Computed values

## monoclinic C15H14ClN5O4 in C2/c
r2SCAN+rVV10 results
mean Bader charge on carbon atoms: 0.34 e
mean Bader charge on hydrogen atoms: 0.18 e
mean Bader charge on oxygen atoms: -1.06 e
mean Bader charge on nitrogen atoms: -1.34 e
mean Bader charge on chlorine atoms: 3.30 e

## monoclinic Y6BS5 in C2/m
r2SCAN meta-GGA results
mean Bader charge on yttrium atoms: 1.76 e
mean Bader charge on boron atoms: -2.50 e
mean Bader charge on sulfur atoms: -1.61 e

## monoclinic LiY3Si2O8F2 in C2/c
r2SCAN meta-GGA results
mean Bader charge on lithium atoms: 0.92 e
mean Bader charge on yttrium atoms: 2.33 e
mean Bader charge on silicon atoms: 3.30 e
mean Bader charge on oxygen atoms: -1.61 e
mean Bader charge on fluorine atoms: -0.83 e

## Na2GeOS2 in Cmc21
r2SCAN meta-GGA results
mean Bader charge on sodium atoms: 0.87 e
mean Bader charge on germanium atoms: 1.90 e
mean Bader charge on oxygen atoms: -1.33 e
mean Bader charge on sulfur atoms: -1.15 e

## Li3PS4 in Pmn21
r2SCAN meta-GGA results
mean Bader charge on lithium atoms: 0.89 e
mean Bader charge on phosphorus atoms: 1.63 e
mean Bader charge on sulfur atoms: -1.07 e

## orthorhombic CuAgSn intermetallic in Immm
r2SCAN meta-GGA results
mean Bader charge on copper atoms: -0.04 e
mean Bader charge on silver atoms: -0.18 e
mean Bader charge on tin atoms: 0.22 e

## Sc4Rh2Zn in R-3m
r2SCAN meta-GGA results
mean Bader charge on scandium atoms: 1.47 e
mean Bader charge on rhodium atoms: -2.47 e
mean Bader charge on zinc atoms: -0.94 e

## monoclinic lanthanum nickel selenide La4NiSe3 in P2/c
r2SCAN+rVV10 results
mean Bader charge on lanthanum atoms: 1.49 e
mean Bader charge on nickel atoms: -1.70 e
mean Bader charge on selenium atoms: -1.42 e

## monoclinic strontium palladium gallium oxide Sr3PdGa10O20 in C2/m
r2SCAN meta-GGA results
mean Bader charge on strontium atoms: 1.68 e
mean Bader charge on palladium atoms: 1.51 e
mean Bader charge on gallium atoms: 1.95 e
mean Bader charge on oxygen atoms: -1.30 e

## orthorhombic Sr3ZnIn2 intermetallic in Cmmm
r2SCAN meta-GGA results
mean Bader charge on strontium atoms: 1.27 e
mean Bader charge on zinc atoms: -1.20 e
mean Bader charge on indium atoms: -1.30 e

## monoclinic potassium cadmium fluoride K3CdF6 in P2_1/c
r2SCAN meta-GGA results
mean Bader charge on potassium atoms: 0.90 e
mean Bader charge on cadmium atoms: 1.63 e
mean Bader charge on fluorine atoms: -0.72 e

## tetragonal zirconium palladium silicide ZrPd5Si in P4/mmm
r2SCAN meta-GGA results
mean Bader charge on zirconium atoms: 1.83 e
mean Bader charge on palladium atoms: -0.54 e
mean Bader charge on silicon atoms: 0.85 e

## monoclinic potassium gallium telluride KGaTe2 in C2/c
r2SCAN+rVV10 results
mean Bader charge on potassium atoms: 0.82 e
mean Bader charge on gallium atoms: 0.72 e
mean Bader charge on tellurium atoms: -0.77 e

## orthorhombic BaPd3In intermetallic in Imma
r2SCAN meta-GGA results
mean Bader charge on barium atoms: 1.32 e
mean Bader charge on palladium atoms: -0.57 e
mean Bader charge on indium atoms: 0.38 e

## tetragonal HfTiNi2Cu2Al2 in P-4m2
r2SCAN meta-GGA results
mean Bader charge on hafnium atoms: 1.50 e
mean Bader charge on titanium atoms: 1.38 e
mean Bader charge on nickel atoms: -1.56 e
mean Bader charge on copper atoms: -1.13 e
mean Bader charge on aluminum atoms: 1.26 e

## WMoS4 in P-6m2
r2SCAN+rVV10 results
mean Bader charge on tungsten atoms: 1.45 e
mean Bader charge on molybdenum atoms: 1.31 e
mean Bader charge on sulfur atoms: -0.69 e